Simulation summary

Q: What does DFT (r2SCAN) give for ordered CuAlSe<sub>0.5</sub>S<sub>1.5</sub> in C2?
A: The V/N is 19 Å^3/atom.

Task: estimate the DFT (r2SCAN) result for Cs4KPu3O12 in Immm.
Answer: distance to the convex hull 0.0 meV per atom, cohesive energy 4.82 eV atom⁻¹, crystallographic density D<sub>x</sub> 6.97 g/cm^3 and energy of formation including the spin-orbit interaction -2.516 eV atom⁻¹

Task: estimate the DFT (r2SCAN) result for Y<sub>3</sub>ZnAl<sub>2</sub> in P-3m1.
Answer: ratio of absorption cross-section to particle volume for a small sphere suspended in water at wavelengths of 400 to 700 nm 13 μm²/μm³ and ratio of absorption cross-section to particle volume for a small sphere suspended in water at wavelengths of 700 to 1350 nm 2.9 μm²/μm³

Q: What does r2SCAN+rVV10 shifted to the HSE06 gap give for Sn4I7Br in P3m1?
A: The calculated energy difference ΔE (absorption onset minus band gap) is 0.42 eV, the threshold energy for direct absorption of 10 per micrometer is 3.15 eV, the α<sub>dir</sub>(589 nm) is 0.00 per μm and the ideal PCE at 0.5 μm absorber thickness (direct transitions only) is 10.1 %.

Q: What does SevenNet-0 (machine-learned potential) give for TmAgSe<sub>2</sub> in P-42<sub>1</sub>m?
A: The V/N is 24 Å^3/atom.

Q: What does r2SCAN+rVV10 give for Cu<sub>4</sub>HfO<sub>4</sub> in Pcca?
A: The crystallographic density D<sub>x</sub> is 7.29 g/cm^3, the ΔE vs. competing phases is 99 meV per atom and the cohesive energy is 5.39 eV atom⁻¹.

Q: What does DFT (r2SCAN) give for Y3RhAu2Zn3 in P-62m?
A: The bulk resistivity times mean free path along the axis where the product is largest is 18.3 ×10⁻¹⁶ Ω m².

Q: What does r2SCAN+rVV10 give for C<sub>16</sub>H<sub>19</sub>NO<sub>4</sub> in P2<sub>1</sub>?
A: The 2p orbital population per C atom (occupied states) is 2.8, the carbon 2p band centre (filled states only, valence band top at zero) is -5.21 eV, the 1s orbital population per H atom (occupied states) is 0.6, the hydrogen 1s band centre (filled states only, valence band top at zero) is -5.40 eV, the 2p orbital population per O atom (occupied states) is 4.3 and the oxygen 2p band centre (filled states only, valence band top at zero) is -4.94 eV.

Q: What does DFT (r2SCAN) give for LaP<sub>5</sub>O<sub>14</sub> in P2<sub>1</sub>/c (remark: without LO-TO splitting)?
A: The highest phonon wavenumber at q = 0 (without LO–TO splitting) is 1380 cm^-1.

Q: What does DFT (r2SCAN) give for Ca<sub>3</sub>Mg<sub>4</sub>Ag<sub>4</sub> in Immm?
A: The calculated energy band gap is 0.0 eV.

Q: What does DFT (r2SCAN) give for TiV<sub>4</sub>Cr in P4/mmm?
A: The 3d orbital population per Ti atom (occupied states) is 3.0, the normalized first moment of the occupied Ti 3d projected density of states about E<sub>F</sub> is -1.49 eV, the 3d orbital population per V atom (occupied states) is 3.9, the normalized first moment of the occupied V 3d projected density of states about E<sub>F</sub> is -1.64 eV, the 3d orbital population per Cr atom (occupied states) is 5.2 and the normalized first moment of the occupied Cr 3d projected density of states about E<sub>F</sub> is -1.71 eV.

Q: What does PBEsol+DMFT give for HfTiMo2 in P4/mmm?
A: The largest long-lived d-shell local moment in the paramagnetic state is 0.220 Bohr magnetons, the maximum instantaneous local moment of a d shell is 1.796 Bohr magnetons and the quasiparticle mass renormalization is 1.144.

Q: What does hybrid DFT (HSE06) give for a Zn atom occupying a Ga site (Zn<sub>Ga</sub>) in a-Ga<sub>2</sub>O<sub>3</sub> (remark: this method missed its lab check; a learned potential made the glass; only 3 of 6 sites gave a value)?
A: The 1σ site-to-site variation in the vertical trap level above E<sub>V</sub>, charge state change -1 to 0 is 0.17 eV.

Q: What does hybrid DFT (HSE06) give for Sr<sub>2</sub>PdSn in Amm2?
A: The calculated energy band gap is 0.0 eV.

Q: What does DFT (r2SCAN) give for SrY<sub>4</sub>Rh<sub>5</sub> in P4/mmm?
A: The ratio of absorption cross-section to particle volume for a small sphere suspended in water at wavelengths of 400 to 700 nm is 25 μm²/μm³ and the ratio of absorption cross-section to particle volume for a small sphere suspended in water at wavelengths of 700 to 1350 nm is 6.4 μm²/μm³.

Q: What does DFT (PBEsol) give for ordered Na<sub>0.5</sub>Li<sub>0.5</sub>NiO<sub>2</sub> in P-1?
A: The V/N is 9 Å^3/atom.

Task: estimate the HSE06 + SOC result for holes in BaMgO<sub>2</sub> in P4/nmm.
Answer: Seebeck coefficient α for a doping density of 1e+18/cm³ at 900 K 859 μV/K, Seebeck coefficient α for a doping density of 1e+19/cm³ at 900 K 661 μV/K, Seebeck coefficient α for a doping density of 1e+20/cm³ at 900 K 463 μV/K and Seebeck coefficient α for a doping density of 1e+21/cm³ at 900 K 264 μV/K

Q: What does DFT (r2SCAN) give for ordered Hg<sub>0.5</sub>Cd<sub>0.5</sub>Te in I-42d (temperature: 300)?
A: The max. principal κ<sub>L</sub> (300 K, BTE, r2SCAN) is 0.90 W/(m K), the r2SCAN-BTE orientationally averaged lattice thermal conductivity at room temperature in the isotopically pure limit is 0.87 W/(m K), the four-phonon scattering fraction for heat-carrying modes at room temperature from the Boltzmann transport equation with r2SCAN is 37.0 %, the cutoff MFP giving half of the total lattice thermal conductivity at room temperature by the BTE with the r2SCAN meta-GGA is 50.0 nm, the lattice thermal conductivity κ<sub>a</sub> at room temperature from r2SCAN BTE calculations is 0.85 W/(m K) and the b-axis lattice thermal conductivity at room temperature from the Boltzmann transport equation with r2SCAN is 0.85 W/(m K).

Q: What does r2SCAN+rVV10 with HSE06 band edges give for Nb(110) on a ZrO<sub>2</sub>(100) (polar orthorhombic hafnia structure) substrate?
A: The barrier height Φ<sub>Bn</sub> is 1.24 eV.

Q: What does DFT (r2SCAN) give for LuZnPO in R-3m (calculated at 600 K)?
A: The a-axis lattice thermal conductivity is 3.5 W/(m K), the b-direction phonon thermal conductivity k<sub>ph</sub> is 3.5 W/(m K) and the lattice thermal conductivity along [001] is 2.1 W/(m K).

Q: What does r2SCAN+rVV10 give for Rb3AuTe2 in R-3c, rhombohedral?
A: The effective mass of conduction electrons within the a–b plane is 0.66 m_e and the electron effective mass along [001] is 0.19 m_e.

Task: estimate the hybrid DFT (HSE06) result for CoAlOsO6 in P-31c.
Answer: calculated energy band gap 0.2 eV

Q: What does DFT (PBEsol) give for BeCd<sub>3</sub>S<sub>2</sub>Se<sub>2</sub> in R3m?
A: The ΔH<sub>f</sub> is -0.6 eV atom⁻¹.

Q: What does B3LYP give for antifluorite K<sub>2</sub>O?
A: The calculated minimum direct band gap is 3.83 eV.